{"formula": "Be13Mg (D2_3, Fm-3c, 112 atoms per cell)", "source": "measured", "cell volume [Å³]": 1050}